First-principles data

* HgBeS2 (Pna21): DFT (r2SCAN) dE_g/dP 35.8 meV/GPa, computed band gap volume deformation potential -2.71 eV, computed a_V (lowest direct gap) -2.71 eV, bulk modulus (K) 75.7 GPa
* C2HCuN4O2 (P2_12_12_1): r2SCAN+rVV10 ΔE(VB1–VB2) 0.00 eV
* Ti3Fe8Al (R3m): DFT (r2SCAN) electron occupation of the 3d subshell per titanium atom 2.9, occupied Ti 3d band centre relative to E_F -1.98 eV, electron occupation of the 3d subshell per iron atom 6.8, occupied Fe 3d band centre relative to E_F -2.56 eV, electron occupation of the 3p subshell per aluminum atom 2.6, occupied Al 3p band centre relative to E_F -3.56 eV
* CaCo2O4 (P2/m): r2SCAN+rVV10 D_calc 5.02 g/cm³, energy relative to competing phases 73 meV atom⁻¹, E_coh per atom 5.29 eV atom⁻¹
* LaAgPF (P4/nmm): r2SCAN+SOC VB spin splitting 0.00 meV, valence-band spin-splitting constant 0.00 eV Å, CB spin splitting 0.00 meV, spin-splitting parameter α of the conduction band 0.00 eV Å
* Nb2S3I4 (C2): r2SCAN+D4 bulk modulus K 10 GPa
* Gd6SeO12 (R-3): DFT (r2SCAN) computed E_g (direct) 2.55 eV
* TaGe(110) surface (P2_13): DFT (PBEsol) specific surface energy 2.03 J/m²
* Ca2Ga2Se2S3 (P-3m1): an optimally tuned hybrid with spin-orbit coupling computed bandgap 2.64 eV
* Y2FeRh2Ir2B4 (Fmmm): DFT (r2SCAN) ⟨V_Bader⟩(Y) 13.9 Å3, ⟨V_Bader⟩(Fe) 12.4 Å3, ⟨V_Bader⟩(Rh) 16.1 Å3, ⟨V_Bader⟩(Ir) 18.4 Å3, ⟨V_Bader⟩(B) 8.6 Å3
* Sr2Ca2Sb2O (I4/mmm): r2SCAN+rVV10 and r2SCAN mean longitudinal optical phonon energy 28 meV
* MgFePd6 (P4/mmm), -2% biaxial strain in the (001) plane: EAM (force field) volume 14.9 Å³ per atom